crystal & symmetry & method & result \\
\hline
CaB4O7 & Pmn21 & DFT (r2SCAN) & unit cell volume (Z = 2) 193.7 Å³ \\
WTi2 & I4/mmm, no. 139 & DFT-PBE & cell volume 100.1 Å³; number of atoms in the cell 6 \\
SrTeO4 & P21/c & r2SCAN+rVV10 & unit-cell volume 361.0 Å³; number of formula units Z 4 \\
table salt (NaCl) & - & PET-MAD-S 1.6+D3(BJ) (machine-learned potential) & conventional cell volume (Z = 4) 171.1 Å³; volume per atom 21.38 Å³ \\
CaSrBr4 & P2/m, no. 10 & MACE-MPA-0+D3(BJ) (machine-learned potential) & cell volume V 207.9 Å³; number of formula units Z 1 \\
Al8C3Si3 & C2/m, no. 12 & PET-OMat-S (machine-learned potential) & unit cell volume (Z = 2) 442.9 Å³ \\
Hf2SiN & Immm, no. 71 & hybrid DFT (HSE06) & cell volume 121.6 Å³; number of atoms in the cell 8 \\
Pb4SrS5 & Immm, no. 71 & DFT (LDA) & volume of the unit cell 505.8 Å³; number of atoms in the cell 20 \\
Au2CoSn & P4/mmm & DFT-PBEsol & unit cell volume (Z = 1) 68.43 Å³ \\
Nb2GaC MAX phase & P63/mmc & WC & unit cell volume (8 atoms) 113.5 Å³ \\
Ga6PdCa2 & C2/m, no. 12 & DFT (r2SCAN) & unit cell volume 344.0 Å³; number of formula units Z 2 \\
HfBe5 & P6/mmm, no. 191 & optPBE-vdW & unit cell volume 61.53 Å³; number of atoms in the cell 6 \\
SnSi2O6 & C2, no. 5 & rigid-ion Morse (force field) & unit-cell volume 266.7 Å³; number of formula units Z 2; volume per atom 14.81 Å³ \\
stannite SnHgCu2Se4 & I-42m, no. 121 & DFT (r2SCAN) & cell volume V 394.9 Å³; number of formula units Z 2 \\
LiSbS2 & Pnma & DFT (r2SCAN) & conventional cell volume 358.7 Å³; number of atoms in the cell 16 \\
SnHgAg2S2Te2 & Fmm2, no. 42 & PET-MAD-S 1.6 (machine-learned potential) & unit-cell volume (32 atoms) 931.4 Å³ \\